DFT results

BaLaMnO4 (Pnma)
functional: r2SCAN+U
single-crystal elastic constant C11: 198 GPa
single-crystal elastic constant C12: 79.6 GPa
single-crystal elastic constant C13: 79.8 GPa
single-crystal elastic constant C22: 250 GPa
single-crystal elastic constant C23: 79.8 GPa
single-crystal elastic constant C33: 213 GPa